Simulation summary

With r2SCAN+rVV10, we obtain for ordered Ca₃Sb₁.₅P₀.₅ [P2₁/c, monoclinic] a unit cell volume of 653.6 Å³ and a number of atoms in the cell of 20.
Calculations on Ag4Cl5F3 [Pm] with r2SCAN meta-GGA yield a unit cell volume of 254.0 Å³ and a number of atoms in the cell of 12.
With r2SCAN+rVV10, we obtain for CuAu-ordered CuAlSe2 [P-4m2] a unit cell volume of 85.14 Å³, a number of atoms in the cell of 4 and a volume per atom of 21.29 Å³.
With r2SCAN meta-GGA, we obtain for Ti₃TaC₃ [Cmcm, orthorhombic] a unit-cell volume of 325.3 Å³, a number of atoms in the cell of 28 and a volume per atom of 11.62 Å³.
Calculations on Sc₄AlN₅ [C2/m, monoclinic] with PET-MAD-S 1.6 (machine-learned potential) yield a unit cell volume of 214.0 Å³ and a number of formula units Z of 2.
With optB88-vdW, we obtain for CaY₂Ag₂Au [I4mm, tetragonal] a cell volume (Z = 4) of 563.5 Å³.
Calculations on MoSCl [F4̄3m, cubic] with optB88-vdW yield a unit cell volume of 928.3 Å³ and a number of formula units Z of 16.
With DFT (PBEsol), we obtain for β-NiS a cell volume V (hexagonal axes, Z = 9) of 237.4 Å³.